## cubic In2Ca6O (Fm-3m)
r2SCAN results
energy above hull: 46 meV/atom
cohesive energy: 3.24 eV/atom
states at Fermi level: 0.50 per eV per atom
unenhanced Sommerfeld coefficient: 10.53 mJ/(mol K²)
density: 3.28 g/cm³

## Cs3NaTl2F9 (P-3m1)
r2SCAN results
energy above hull: 56 meV/atom
cohesive energy: 3.57 eV/atom
states at Fermi level: 0.11 per eV per atom
unenhanced Sommerfeld coefficient: 3.9 mJ/(mol K²)
density: 5.84 g/cm³
formation energy with spin-orbit coupling: -2.535 eV/atom

## orthorhombic Sn7Rh2La3 (Cmmm)
r2SCAN results
energy above hull: 1 meV/atom
cohesive energy: 4.56 eV/atom
states at Fermi level: 0.52 per eV per atom
unenhanced Sommerfeld coefficient: 14.6 mJ/(mol K²)
density: 7.82 g/cm³
formation energy with spin-orbit coupling: -0.770 eV/atom

## monoclinic ZnAu4Sr (C2/m)
r2SCAN results
energy above hull: 52 meV/atom
cohesive energy: 3.30 eV/atom
states at Fermi level: 0.32 per eV per atom
unenhanced Sommerfeld coefficient: 4.56 mJ/(mol K²)
density: 12.31 g/cm³
formation energy with spin-orbit coupling: -0.477 eV/atom

## orthorhombic RuTaZr2 (Imm2)
r2SCAN results
energy above hull: 114 meV/atom
cohesive energy: 6.67 eV/atom
states at Fermi level: 0.80 per eV per atom
unenhanced Sommerfeld coefficient: 7.56 mJ/(mol K²)
density: 10.28 g/cm³
formation energy with spin-orbit coupling: -0.262 eV/atom

## orthorhombic Sn8PdCa4 (Pmm2)
r2SCAN results
energy above hull: 103 meV/atom
cohesive energy: 3.45 eV/atom
states at Fermi level: 0.50 per eV per atom
unenhanced Sommerfeld coefficient: 15.3 mJ/(mol K²)
density: 5.78 g/cm³
formation energy with spin-orbit coupling: -0.487 eV/atom

## monoclinic PtCoSe4 (P2/m)
r2SCAN+rVV10 results
energy above hull: 23 meV/atom
cohesive energy: 4.03 eV/atom
states at Fermi level: 0.24 per eV per atom
unenhanced Sommerfeld coefficient: 3.42 mJ/(mol K²)
density: 8.29 g/cm³
formation energy with spin-orbit coupling: -0.377 eV/atom

## monoclinic Ag2Br4Cl (C2/m)
r2SCAN+rVV10 results
energy above hull: 37 meV/atom
cohesive energy: 2.23 eV/atom
states at Fermi level: 0.26 per eV per atom
unenhanced Sommerfeld coefficient: 4.34 mJ/(mol K²)
density: 4.91 g/cm³

## hexagonal InCu2Th (P6_3/mmc)
r2SCAN results
energy above hull: 12 meV/atom
cohesive energy: 4.34 eV/atom
states at Fermi level: 0.58 per eV per atom
unenhanced Sommerfeld coefficient: 5.44 mJ/(mol K²)
density: 9.88 g/cm³
formation energy with spin-orbit coupling: -0.316 eV/atom

## BaNiO3-type barium titanium trisulfide (BaTiS3)
r2SCAN results
energy above hull: 13 meV/atom
cohesive energy: 5.05 eV/atom
states at Fermi level: 0.05 per eV per atom
unenhanced Sommerfeld coefficient: 0.60 mJ/(mol K²)
density: 4.02 g/cm³

## tetragonal Sn4Ga3CaBa2 (P-4m2)
r2SCAN results
energy above hull: 136 meV/atom
cohesive energy: 3.25 eV/atom
states at Fermi level: 0.47 per eV per atom
unenhanced Sommerfeld coefficient: 11.0 mJ/(mol K²)
density: 5.64 g/cm³
formation energy with spin-orbit coupling: -0.483 eV/atom

## Nb4Fe2In5 (P2/m)
r2SCAN results
energy above hull: 75 meV/atom
cohesive energy: 4.30 eV/atom
states at Fermi level: 0.37 per eV per atom
unenhanced Sommerfeld coefficient: 9.5 mJ/(mol K²)
density: 8.55 g/cm³

## tetragonal GaZn3Ag4Ca2 (P-4m2)
r2SCAN results
energy above hull: 75 meV/atom
cohesive energy: 2.50 eV/atom
states at Fermi level: 0.47 per eV per atom
unenhanced Sommerfeld coefficient: 11.0 mJ/(mol K²)
density: 6.36 g/cm³

## orthorhombic Au2RhBa5 (Pbam)
r2SCAN results
energy above hull: 0.0 meV/atom
cohesive energy: 3.32 eV/atom
states at Fermi level: 0.71 per eV per atom
unenhanced Sommerfeld coefficient: 13.44 mJ/(mol K²)
density: 6.59 g/cm³
formation energy with spin-orbit coupling: -0.509 eV/atom

## tetragonal Ga4Au3RhSr2 (P-4m2)
r2SCAN results
energy above hull: 32 meV/atom
cohesive energy: 3.72 eV/atom
states at Fermi level: 0.52 per eV per atom
unenhanced Sommerfeld coefficient: 12.2 mJ/(mol K²)
density: 9.24 g/cm³
formation energy with spin-orbit coupling: -0.669 eV/atom

## monoclinic Ir2RhTe6 (C2/m)
r2SCAN results
energy above hull: 2 meV/atom
cohesive energy: 4.09 eV/atom
states at Fermi level: 0.21 per eV per atom
unenhanced Sommerfeld coefficient: 4.41 mJ/(mol K²)
density: 9.53 g/cm³
formation energy with spin-orbit coupling: -0.370 eV/atom